Simulation summary

compound; space group; case; method; remark; result
ZnCu2SiTeSe3; No. 8; -; HSE06+SOC; -; undoped Seebeck coefficient with scattering by density of states (900 K) -676 μV/K
AgCu3S3; R-3; -; r2SCAN; -; "states at the Fermi level per eV per atom of its element (Ag 4d) 0.26; states at the Fermi level per eV per atom of its element (Cu 3d) 0.68; states at the Fermi level per eV per atom of its element (S 3p) 0.95"
Na4Al3CrP8O28; No. 1; -; r2SCAN+U; -; "energy above hull 1 meV/atom; density 3.15 g/cm³"
ordered Mg0.25Zn0.75O; No. 31; -; r2SCAN; -; "Frohlich coupling (hole) 3.0; Frohlich coupling (electron) 0.95"
ordered AlTeBr0.5I0.5; No. 8; -; HSE06+D3; -; calculated band gap 2.69 eV
SrSnS2O8; No. 147; -; r2SCAN; -; "hole mass (in the ab plane) 2.2 m_e; hole mass (along c) 4.1 m_e"
B1 indium(III) phosphide; -; -0.75% [111] uniaxial strain; GFN1-xTB (tight binding); -; lowest optical phonon at the zone centre (negative if imaginary) 237.2 cm⁻¹
amorphous Si26.8B10.9O46.7N15.6; -; -; r2SCAN; a learned potential made the glass; static dielectric constant 4.34
SnHgAg2TeS3; No. 8; -; r2SCAN+rVV10; -; "vibrational free energy (50 K) 24 meV/atom; vibrational free energy (100 K) 16 meV/atom; vibrational free energy (200 K) -13 meV/atom; vibrational free energy (298 K) -53 meV/atom; vibrational free energy (600 K) -218 meV/atom; vibrational free energy (1000 K) -496 meV/atom"
Ca3Ga2O6 (calcium gallium oxide); No. 139; -; r2SCAN+rVV10; -; bulk modulus 144 GPa
BaRh2SnP (barium rhodium tin phosphide); No. 107; -; r2SCAN; -; "unscreened plasma energy of free electrons 3.38 eV; least unscreened plasma energy over polarisations 2.53 eV; lowest plasmon 8.85 eV; sunlight absorbed by an opaque piece 52 %; daylight through a 10 nm film 32 %; width of hyperbolic range 0.00 eV"
intermetallic Zr3Ir2Au3; No. 189; -; r2SCAN; -; states at the Fermi level 0.51 per eV per atom
intermetallic Sr3Al; No. 123; -; HSE12s; -; bulk modulus 17 GPa
CoSrO2F; No. 33; -; r2SCAN+U; -; net magnetic moment 0.00 μB/atom
Sn2Ti4CP; No. 187; (2+2) SL; LDA; -; density of states within about 0.4 eV of the Fermi level 0.616 states/eV per atom
film of Hf on Cd2SeTe(001); -; -; r2SCAN with HSE06 band edges; "this method failed a lab check: a barrier's change between two contacts on one III–V crystal; this method failed a lab check: a barrier's change between two nitrides or other such compounds on Si or Ge"; "electron barrier -0.0540 eV; hole barrier 1.15 eV"